Calculated properties

| Compound | Symmetry | Functional | Remark | Total spin moment per formula unit [μB] |
|---|---|---|---|---|
| O<sub>6</sub>SSb<sub>2</sub> | C2/c, monoclinic | r²SCAN | - | 0.00 |
| FeMnPt<sub>6</sub> | Fm-3m, cubic | DFT-LDA | not the ground state | 8.39 |
| Ni9Zn2Ga6Al | P1 | r²SCAN | - | 0.00 |
| Mg<sub>4</sub>Pd<sub>5</sub>Ti | Cmmm, orthorhombic | r²SCAN | - | 0.00 |
| K<sub>2</sub>Co(H<sub>2</sub>P<sub>2</sub>O<sub>7</sub>)<sub>2</sub>·2H<sub>2</sub>O | P-1, triclinic | r2SCAN+U | - | 3.00 |
| Ta2VRe2 | P4/mmm | r²SCAN | - | 0.00 |
| Al<sub>3</sub>O<sub>6</sub>Sc | C222, orthorhombic | r²SCAN | - | 0.00 |
| Li3CeP2 | P-3m1 | r²SCAN | - | 1.00 |
| CoMo | Pm-3m | DFT-LDA | not the ground state | 1.52 |
| AsPd<sub>6</sub>S | Pmc2<sub>1</sub>, orthorhombic | HSEsol | - | 0.00 |
| Ta3Nb2B6 | Cmmm | r²SCAN | - | 0.00 |
| PtSi2P4 | P21/c | r2SCAN+rVV10 | - | 0.00 |
| Bi<sub>7</sub>NbO<sub>48</sub>Ru<sub>16</sub> | P-31m, trigonal | r²SCAN | - | 0.00 |
| Al<sub>3</sub>La<sub>5</sub>Ni<sub>2</sub> | Cmcm, orthorhombic | r²SCAN | - | 0.00 |
| rock-salt ZrC | Fm-3m | GGA-PBEsol | - | 0.00 |
| Ba<sub>4</sub>LiNp<sub>3</sub>O<sub>12</sub> | R-3, rhombohedral | r2SCAN+U | - | 6.0 |
| Al<sub>4</sub>CoPtRh<sub>2</sub> | R-3m, rhombohedral | r²SCAN | - | 1.63 |
| PrPt2 | Fd-3m | r²SCAN | 4f moments left out | 0.00 |
| MgSeO<sub>3</sub>·2H<sub>2</sub>O | P2<sub>1</sub>/c, monoclinic | r²SCAN | - | 0.00 |
| CdHg<sub>3</sub>La<sub>2</sub> | P6/mmm, hexagonal | r²SCAN | - | 0.45 |
| PbI<sub>2</sub> (lead iodide) | Cmce, orthorhombic | GGA-PBE | - | 0.00 |
| Ni<sub>2</sub>O<sub>6</sub>SiTi | Pm, monoclinic | r2SCAN+U | the magnetic order is undecided | 1.0 |
| AuSc<sub>2</sub>Sn | I4/mmm, tetragonal | r²SCAN | - | 0.00 |
| AgNpS<sub>4</sub>Sb | Imma, orthorhombic | r2SCAN+rVV10 | - | 0.00 |